| formula | symmetry | system | functional | remark | result |
|---|---|---|---|---|---|
| C$_2$H$_4$BrN$_3$ | P2$_1$/c | - | r²SCAN+rVV10 | - | elastic constant (C44) 9.1 GPa; elastic constant (C55) 12.5 GPa; elastic constant (C66) 11.0 GPa; elastic constant (C15) -8.7 GPa; elastic constant (C25) -2.8 GPa; elastic constant (C35) -8.7 GPa |
| Na$_3$TeF | Pm$\bar{3}$m | - | HSE06 | - | calculated smallest direct gap 3.405 eV; hole mass (harmonic mean over directions) 0.768 m_e |
| Zn$_4$As$_2$IBr | I$\bar{4}$ | - | SevenNet-0 (machine-learned potential) | - | volume 27.9 Å³ per atom |
| K3YSc2Se6 | C2/m | - | r²SCAN+rVV10 | - | field gradient Vzz (Y) 1.53 ×10²¹ V/m²; field gradient's asymmetry (Y) 0.07; field gradient Vzz (Sc) 0.156 ×10²¹ V/m²; field gradient's asymmetry (Sc) 0.21; quadrupole coupling size (Sc) 0.830 MHz; highest NQR line (Sc) 0.177 MHz |
| Ag2OF2 | I-4m2 | - | r2SCAN | - | volume 14.3 Å³ per atom |
| KTl2InBr4 | P2/m | -2.4% biaxial strain in the (100) plane, other dimensions held | PBE0 | - | calculated band gap 2.89 eV |
| Hf$_2$RuIn | P4/mmm | - | r2SCAN | metallic, and in good metals electrons carry most of the heat | bulk over shear modulus 3.08; longitudinal sound speed 3.90 km/s; transverse sound speed 1.86 km/s; mean sound speed 2.09 km/s; Debye temperature 231 K; minimum lattice thermal conductivity 0.59 W/(m K) |
| gurimite (barium orthovanadate) | - | - | G0W0@r²SCAN, before the exciton | - | calculated band gap by G0W0, before the exciton 6.15 eV |
| AuSbTe | C2/c | - | HSE06+SOC | - | undoped Seebeck coefficient (third, 300 K) 106 μV/K; undoped Seebeck coefficient (third, 600 K) -50 μV/K; undoped Seebeck coefficient (third, 900 K) -92 μV/K |
| GaAl$_2$Sb$_3$ | Cc | - | r²SCAN+rVV10 | - | shear modulus 32.9 GPa; Young's modulus 82.9 GPa; Poisson ratio 0.26; density 4.68 g/cm³; hydrostatic bulk modulus 57.0 GPa; universal anisotropy index 0.44 |
| Hf$_5$ZrN$_5$ | C2/m | - | r2SCAN | - | formation energy -1.75 eV per atom |
| CrIr$_2$Pd | R$\bar{3}$m | - | r2SCAN | - | quadrupole coupling size (Pd) 19.0 MHz; highest NQR line (Pd) 5.61 MHz |
| HfZr$_2$Ni | Cmcm | - | r2SCAN | - | interband ε2 (3 eV) 15; interband ε2 (5 eV) 8.9 |
| CuAsTeSe | P2$_1$/c | temperature: 300 | r²SCAN+rVV10 | - | lattice thermal conductivity along c at 300 K by the Boltzmann equation in r2SCAN 3.57 W/(m K) |
| VNb2CN2 | I4/mmm | - | PBEsol | - | density of states within about 0.2 eV of the Fermi level 0.593 states/eV per atom; shear modulus (Hill average) 162.8 GPa; Young's modulus (Hill average) 403.6 GPa; elastic constant C11 556.2 GPa; elastic constant C12 287.9 GPa; elastic constant C13 88.89 GPa |
| GaIrO4 | P21/c | - | r2SCAN | - | mean Bader charge (Ga) 2.03 e; mean Bader charge (Ir) 2.09 e; mean Bader charge (O) -1.03 e |
| Ir3S4 | C2/m | - | r2SCAN | - | bulk modulus 185 GPa |
| cubic AlP(110) on top of tetragonal SrCu$_2$O$_2$(100) | - | - | r²SCAN+rVV10 | - | work of separation 1.24 J/m²; shortest distance across 1.77 Å; interface dipole 1.96 eV |
| Cu3InSe4 | I-42m | - | r2SCAN | metallic, and in good metals electrons carry most of the heat | bulk over shear modulus 4.16; longitudinal sound speed 3.96 km/s; transverse sound speed 1.69 km/s; mean sound speed 1.91 km/s; Debye temperature 202 K; minimum lattice thermal conductivity 0.52 W/(m K) |
| Mg$_{12}$AuIn$_3$ | P4/mmm | - | r2SCAN | - | interband ε2 (0.5 eV) 146; interband ε2 (0.75 eV) 61; interband ε2 (1 eV) 43; interband ε2 (1.25 eV) 53; interband ε2 (1.5 eV) 36; interband ε2 (2 eV) 13 |
| K$_5$SnSb$_3$ | P2$_1$/c | - | r²SCAN+rVV10 | - | mean Bader charge (K) 0.74 e; mean Bader charge (Sn) 0.26 e; mean Bader charge (Sb) -1.33 e |
| AgCrO2F2 | P21/m | - | HSE06 | - | calculated band gap 1.78 eV |
| CdI2-type cobalt dioxide | - | - | r²SCAN+U+rVV10 | - | gap slope with pressure -34.4 meV/GPa; calculated gap slope with log volume 1.49 eV; calculated least direct gap slope with log volume 1.70 eV; log moment slope with log volume 0.27; hydrostatic bulk modulus 43.2 GPa |
| carbon dioxide (CO$_2$) | P4$_2$/mnm | - | r²SCAN+rVV10 | doubtful: it includes the strain energy of another functional's geometry | formation energy -1.35 eV per atom |
| SrRh$_2$B$_2$ | I4/mmm | - | r2SCAN | - | nearest neighbours (Rh–B) 2.10 Å; nearest neighbours (Sr–Rh) 3.29 Å |
| Y$_4$Zr$_3$O$_{12}$ | P1 | - | r2SCAN | signs depend on the cell's orientation | Pockels coefficient (r61) 0.89 pm/V; Pockels coefficient (r31) 0.70 pm/V; Pockels coefficient (r51) -0.65 pm/V; Pockels coefficient (r33) 0.50 pm/V; Pockels coefficient (r52) -0.48 pm/V; Pockels coefficient (r63) -0.43 pm/V |
| Fe$_{14}$CoNi | Cmmm | - | r2SCAN | - | nearest neighbours (Fe–Co) 2.45 Å; nearest neighbours (Fe–Fe) 2.47 Å; nearest neighbours (Fe–Ni) 2.47 Å |
| In3NAsSb | P3m1 | +0.5% uniaxial strain along [1-100] | r2SCAN | doubtful | Drude plasma energy (mean over directions) 2.005 eV |
| Sr3Lu2O6 | I4/mmm | holes | HSE06+SOC | - | highest power factor over relaxation time (900 K) 60 ×10¹⁰ W/(m K² s) |
| TlGa4AlP6 | P3m1 | - | SG4 | doubtful | mean electron effective mass 0.26 electron masses |
| Mg$_3$Zn$_4$STe$_6$ | R3m | - | MACE-MPA-0 (machine-learned potential) | - | elastic constant C44 14.37 GPa; Poisson's ratio (Hill average) 0.322; longitudinal speed of sound in a polycrystal 3.888 km/s; transverse speed of sound in a polycrystal 1.991 km/s; elastic Debye temperature 213.0 K |
| KCu$_4$(AsO$_4$)$_3$ | C2/c | - | r²SCAN+U | - | energy above hull 0.0 meV/atom; density 4.76 g/cm³ |